{"compound": "Ag2GeTeS2", "space_group": "Imm2", "method": "GW (G0W0@r²SCAN)", "QP renormalization factor Z_VBM": 0.74, "quasiparticle weight at the conduction band minimum": 0.77}
{"compound": "Ba1 Cu1 Fe1 O5 Y1", "space_group": "P4mm", "method": "GW (G0W0@HSE06)", "QP renormalization factor Z_VBM": 0.77, "quasiparticle weight at the conduction band minimum": 0.75}
{"compound": "I1 N1 Th1", "space_group": "P4/nmm", "method": "GW (G0W0@r²SCAN)", "QP renormalization factor Z_VBM": 0.77, "quasiparticle weight at the conduction band minimum": 0.79}
{"compound": "Ag2 Ba1 S4 Sn1", "space_group": "I222", "method": "GW (G0W0@r²SCAN)", "QP renormalization factor Z_VBM": 0.77, "quasiparticle weight at the conduction band minimum": 0.80}
{"compound": "α-Sr2CrO4", "method": "GW (G0W0@r²SCAN)", "QP renormalization factor Z_VBM": 0.69, "quasiparticle weight at the conduction band minimum": 0.67}
{"compound": "Cu2 Mg1 O3", "space_group": "Pmmn", "method": "GW (G0W0@r²SCAN)", "QP renormalization factor Z_VBM": 0.68, "quasiparticle weight at the conduction band minimum": 0.64}
{"compound": "Ni3 O4", "space_group": "Cmmm", "method": "GW (G0W0@r²SCAN)", "QP renormalization factor Z_VBM": 0.62, "quasiparticle weight at the conduction band minimum": 0.68}